Simulation summary

When a face-centered cubic Ag(100)/brownmillerite Ba2In2O5(100) junction is calculated with r²SCAN+rVV10, the shortest distance across is 2.06 Å and the interface dipole is -0.378 eV. We ran r²SCAN+rVV10 on I4/mmm WSi2(001) on Pa-3 PtP2(110) and found that its shortest distance across is 2.26 Å and its interface dipole is -0.45 eV. We ran r²SCAN+rVV10 on an orthorhombic Cu2GeTe3(121)/trigonal GaPO4(10-10) junction and found that its shortest distance across is 1.85 Å. We ran r²SCAN+rVV10 on an ε-Cu15Si4(100)/cubic YN(100) junction and found that its shortest distance across is 1.83 Å and its interface dipole is 1.96 eV. We ran r²SCAN+rVV10 on a monoclinic Ga2S3(010)/trigonal Te(10-10) junction and found that its shortest distance across is 2.61 Å. When an orthorhombic CaTi2O4(001)/rhombohedral RbErO2(0001) junction is calculated with r²SCAN+rVV10, the shortest distance across is 3.06 Å and the interface dipole is 1.37 eV. We ran r²SCAN+rVV10 on a tetragonal Hf3Ge(100)/cubic SrTiO3(100) junction and found that its shortest distance across is 2.10 Å and its interface dipole is -0.30 eV. We ran r²SCAN+rVV10 on a L12 VIr3(111)/orthorhombic PtF4(010) junction and found that its shortest distance across is 1.74 Å and its interface dipole is -3.43 eV. When a cubic ZnGa2O4(100)/cubic AgCl(100) junction is calculated with r²SCAN+rVV10, the shortest distance across is 2.09 Å. We ran r²SCAN+rVV10 on Fm-3m LaSe(100) on I4/mmm Ba2ZrO4(001) and found that its shortest distance across is 2.56 Å and its interface dipole is 2.13 eV. When a tetragonal Mo3B2(100)/perovskite YScO3(001) junction is calculated with r²SCAN+rVV10, the shortest distance across is 1.43 Å and the interface dipole is 1.58 eV. We ran r²SCAN+rVV10 on Pm-3m NiAl(110) on Ia-3 In2O3(110) and found that its shortest distance across is 1.76 Å and its interface dipole is 0.892 eV. We ran r²SCAN+rVV10 on an orthorhombic PtGe2(101)/trigonal CuScS2(11-20) junction and found that its shortest distance across is 2.33 Å and its interface dipole is -0.23 eV. We ran r²SCAN+rVV10 on an orthorhombic FeP2(101)/cubic InP(100) junction and found that its shortest distance across is 2.12 Å and its interface dipole is -0.728 eV. When an orthorhombic AuSn4(001)/orthorhombic SrH2(001) junction is calculated with r²SCAN+rVV10, the shortest distance across is 1.98 Å and the interface dipole is 1.96 eV. We ran r²SCAN+rVV10 on an orthorhombic Cu3Sn(001)/cubic BaO(100) junction and found that its shortest distance across is 2.14 Å and its interface dipole is 2.69 eV. We ran r²SCAN+rVV10 on a monoclinic Pt5Se4(001)/rhombohedral AlF3(10-14) junction and found that its shortest distance across is 2.28 Å and its interface dipole is -2.30 eV. We ran r²SCAN+rVV10 on P63/mmc Hf3Al3C5(0001) on P-6m2 GaSe(0001) and found that its shortest distance across is 2.68 Å and its interface dipole is -0.516 eV. We ran r²SCAN+rVV10 on a D03 Fe3Si(111)/trigonal La2O2S(0001) junction and found that its shortest distance across is 1.88 Å and its interface dipole is 0.985 eV. When a fcc Au(111)/trigonal SrZn2As2(0001) junction, fit 2 is calculated with r²SCAN+rVV10, the shortest distance across is 2.61 Å and the interface dipole is 0.913 eV. We ran r²SCAN+rVV10 on a hexagonal Tb(10-10)/tetragonal BaSrTi2O6(110) [perovskite (100)] junction and found that its shortest distance across is 2.36 Å and its interface dipole is -0.63 eV. When a hexagonal Hf(10-10)/hexagonal BN(0001) junction is calculated with r²SCAN+rVV10, the shortest distance across is 2.36 Å and the interface dipole is 0.921 eV. When R-3m Pt2Te3(0001) on I4/mmm Sr4P2O(001) is calculated with r²SCAN+rVV10, the shortest distance across is 3.36 Å and the interface dipole is 1.58 eV. When a tetragonal Nb4O5(100)/cubic CdS(110) junction is calculated with r²SCAN+rVV10, the shortest distance across is 2.43 Å and the interface dipole is -0.386 eV.